Compound, Space group, Theory, Volume of the conventional unit cell [Å³], Number of atoms in the cell
ICl, P2_1/c, rev-vdW-DF2, 534.9, 16